the learned potential PET-OMat, at its own relaxed structure and not DFT's run on Ag3TmZn2 (No. 20) finished: equilibrium volume predicted by a machine-learned interatomic potential = 18.17 Å^3/atom, E_f (MLIP energies, MLIP-relaxed geometries) = -0.251 eV per atom, ΔE_MLIP vs. competing phases (all phases MLIP-relaxed) = -12 meV atom⁻¹
PET-OMAD-S (machine-learned potential) run on B2 AlRh (No. 221), on the lattice of RhGa (remark: without LO-TO splitting) finished: highest optical phonon frequency at Γ = 270 cm⁻¹